Simulation summary

Zn2OS (I-42d), O on S's site, in the growth that favours it most
functional: r2SCAN with HSE06 band edges
formation energy with Fermi level at valence band top (charge 0): 0.20 eV

quadruple perovskite CaCu3Fe4O12 (Im-3, no. 204)
functional: r2SCAN+U
magnetisation: 0.53 T
spin polarisation at Fermi level: 100 %

monoclinic As2DyK3S8 (C2/c, no. 15)
functional: r2SCAN+rVV10
mean Bader charge (K): 0.84 e
mean Bader charge (Dy): 1.98 e
mean Bader charge (As): 1.21 e
mean Bader charge (S): -0.87 e

VH4O2Cl2 (C2/m)
functional: LDA+U
remark: not the ground state
largest spin moment on one atom: 2.176 μB

trigonal H2MgNSc (P3m1, no. 156)
functional: HSE06
calculated band gap: 0.83 eV

TlMnAlF6 (P312), S substituting for F, 1 in 18
functional: r2SCAN
substitution energy: 4.34 eV

monoclinic Pb6SSeTe4 (C2/m, no. 12)
functional: GFN1-xTB (tight binding)
volume: 28.0 Å³ per atom

Ti6C2O2N (C2/m)
functional: r2SCAN
shear modulus: 129 GPa
Young's modulus: 324 GPa
Poisson ratio: 0.25
density: 5.08 g/cm³
hydrostatic bulk modulus: 217 GPa
universal anisotropy index: 0.05

Nd2GeB2O8 (Pbcn)
functional: r2SCAN shifted to the HSE06 gap
refractive index at long wavelengths: 1.84
electronic permittivity: 3.37
refractive index at 589 nm: 1.86
birefringence at long wavelengths: 0.045
birefringence at 589 nm: 0.047
Abbe number: 59

orthorhombic LiN7P4 (Pmn2_1, no. 31)
functional: r2SCAN shifted to the HSE06 gap
onset of direct absorption at 1 per μm: 5.84 eV
calculated onset above band gap: 0.11 eV
onset of direct absorption at 10 per μm: 6.29 eV
direct absorption at 589 nm: 0.00 per μm
efficiency of an ideal solar cell 0.5 μm thick by direct absorption: 0.0 %

trigonal MoSeTe3W (P3m1, no. 156)
functional: r2SCAN+rVV10
hole mass (in the ab plane): 0.55 m_e

tetragonal FeIr4P3Y2 (P-4m2, no. 115)
functional: r2SCAN+SOC
magnetic anisotropy constant: 0.62 MJ/m³
magnetic anisotropy energy: 0.62 meV per magnetic atom

amorphous Ge29Sb19Si13Se39
functional: r2SCAN with HSE06's shift
remark: a learned potential made the glass
refractive index at 1550 nm: 3.713

MnPtNi2N (P4/mmm), Cu substituting for Mn, 1 in 8
functional: HISS
net spin moment of the cell: 3.228 μB
largest spin moment on one atom: 3.731 μB

rhombohedral CrFeY2 (R3m, no. 160)
functional: r2SCAN
Curie Weiss temperature: -2660 K

cubic AlAs3HfO12Tl2 (P2_13, no. 198)
functional: r2SCAN
density: 6.37 g/cm³
energy above competing phases: -8 meV/atom
cohesive energy: 4.94 eV/atom

triclinic C13H13ClN2OS (P-1, no. 2)
functional: r2SCAN+rVV10
mean Bader basin volume (C): 9.6 Å³
mean Bader basin volume (H): 5.9 Å³
mean Bader basin volume (O): 15.7 Å³
mean Bader basin volume (N): 13.3 Å³
mean Bader basin volume (S): 30.6 Å³
mean Bader basin volume (Cl): 31.4 Å³

film of NiSi(001) on Bi2GeO5(110)
functional: r2SCAN+rVV10 with HSE06 band edges
remark: this method failed a lab check: a barrier's change between two metals on one substrate
electron barrier: 0.655 eV
hole barrier: 2.88 eV

monoclinic La2O6TiZn (P2_1/c, no. 14), La monovacancy, at the chemical potential limit most favorable to the defect
functional: r2SCAN with HSE06 band edges
remark: further charges may be stable
formation energy with Fermi level at valence band top (charge +3): 3.36 eV
formation energy with Fermi level at valence band top (charge +2): 3.15 eV
formation energy with Fermi level at valence band top (charge +1): 4.03 eV
formation energy with Fermi level at valence band top (charge 0): 5.11 eV
formation energy with Fermi level at valence band top (charge -1): 6.18 eV
formation energy with Fermi level at valence band top (charge -3): 7.66 eV

trigonal Nb10Sn7 (P-31m, no. 162)
functional: r2SCAN
interband ε2 (0.5 eV): 83
interband ε2 (0.75 eV): 52
interband ε2 (1 eV): 40
interband ε2 (1.25 eV): 29
interband ε2 (1.5 eV): 24
interband ε2 (2 eV): 20

tetragonal CuLiNa2O2 (I4/mmm, no. 139)
functional: AM05
remark: without LO-TO splitting
highest zone-center phonon frequency: 763 cm⁻¹

hexagonal Al5BiCa5 (P-6m2, no. 187)
functional: r2SCAN
wavelength (dip in reflectance): 510 nm
reflectance (dip in reflectance): 53 %

rhombohedral AuHf2P (R-3m, no. 166)
functional: r2SCAN
volume: 19.3 Å³ per atom

AgCuHgSiSe4 (I-4), Mg on Cu's site, in the growth that favours it most
functional: r2SCAN with HSE06 band edges
remark: further charges may be stable
formation energy with Fermi level in mid gap: 0.15 eV